NiAgAu2 (P4/mmm) was studied in r2SCAN meta-GGA, where its nearest neighbours (Ni–Au) equals 2.63 Å and its nearest neighbours (Ag–Au) equals 2.90 Å. Within HSE06+SOC, Bi2TeS5 (Cmcm) is found to have a undoped conductivity over relaxation time (300 K) of 8.6e-05 ×10¹⁸ per Ω m s, a undoped conductivity over relaxation time (600 K) of 0.070 ×10¹⁸ per Ω m s and a undoped conductivity over relaxation time (900 K) of 0.79 ×10¹⁸ per Ω m s. Ca8Mg2Al (Imm2) was studied in r2SCAN meta-GGA, where its interband ε2 (3 eV) equals 3.2 and its interband ε2 (5 eV) equals 2.7. hexagonal MoS2 (0001) grown on cubic CdSe (110), coincidence cell 2 was studied in r2SCAN+rVV10, where its work of separation equals 0.227 J/m², its shortest distance across equals 3.23 Å and its interface dipole equals -0.0231 eV. NiPtF2 (R-3m) was studied in r2SCAN+U+rVV10, where its nearest neighbours (Ni–F) equals 1.96 Å and its nearest neighbours (Pt–Pt) equals 2.76 Å. Within r2SCAN meta-GGA, C11b Hf2Cu (101) (terminated by Hf over Hf and, on the other side, terminated by Cu over Hf) is found to have a mean surface energy of 2.22 J/m² and a mean tensile surface stress averaged over directions of 1.8 N/m. Within r2SCAN meta-GGA, Y5In2O (Pnma) is found to have a nearest neighbours (Y–O) of 2.38 Å and a nearest neighbours (Y–In) of 2.99 Å. Within r2SCAN meta-GGA, Sr3Cu2In7 (R-3m) is found to have a permittivity at 633 nm (ε1) of -11 and a permittivity at 633 nm (ε2) of 17.